DFT results

MnSn2 [I4/mcm], neutral Mn vacancy, Mn-rich
functional: r2SCAN meta-GGA
unrelaxed defect formation energy: 0.86 eV
change in net magnetisation: 4 μ_B

tetragonal Cu$_2$ZnGeSe$_4$ (101)/cubic CdSe (110) heterointerface
functional: r2SCAN+rVV10 with HSE06 band edges
valence band offset of Cu$_2$ZnGeSe$_4$ with respect to CdSe: 0.71 eV
conduction band offset of Cu$_2$ZnGeSe$_4$ with respect to CdSe: 0.12 eV